Simulation summary

TiGaAl2Sb4 in #115 by rVV10 -> conventional cell volume (8 atoms) 247.9 Å³
CoAg5 in #65 by r2SCAN (remark: not the ground state) -> conventional cell volume 198.4 Å³, number of atoms in the cell 12
Y3NiRh2 in #164 by r2SCAN -> conventional cell volume (12 atoms) 236.6 Å³
Ir2AuZn4 in Cmmm by r2SCAN -> conventional cell volume (Z = 2) 214.6 Å³
Zn2In2N3F in #115 by r²SCAN+rVV10 -> conventional cell volume (8 atoms) 111.9 Å³, volume per atom 13.99 Å³
TaV4S8 in #12 by r2SCAN -> conventional cell volume 465.8 Å³, number of formula units Z 2, volume per atom 17.91 Å³
MgCdSeTe in #24 by optPBE-vdW -> conventional cell volume 509.5 Å³, number of formula units Z 4
sigma-Ta2Al in #136 by r2SCAN -> conventional cell volume 508.8 Å³, number of atoms in the cell 30, volume per atom 16.96 Å³
CeCu2SiGe in I4mm by r2SCAN (remark: doubtful) -> conventional cell volume 169.7 Å³, number of formula units Z 2, volume per atom 16.97 Å³
KTaO3 in Pm-3m by PBEsol -> conventional cell volume (5 atoms) 63.53 Å³
SrCu2Te2 in #139 by PBEsol -> conventional cell volume 234.6 Å³, number of atoms in the cell 10
hexagonal Mn3Ga by PBE (remark: not the ground state) -> conventional cell volume (Z = 2) 95.75 Å³, volume per atom 11.97 Å³
TaTiNb4Si4 in P4/m by r²SCAN+D3(BJ) -> conventional cell volume 154.1 Å³, number of formula units Z 1
LaPt4In in #216 by r2SCAN -> conventional cell volume 459.1 Å³, number of formula units Z 4, volume per atom 19.13 Å³
NbRhAu in #107 by r2SCAN -> conventional cell volume 98.33 Å³, number of formula units Z 2
ScAl2Ge2 in #164 by r2SCAN -> conventional cell volume 95.80 Å³, number of atoms in the cell 5, volume per atom 19.16 Å³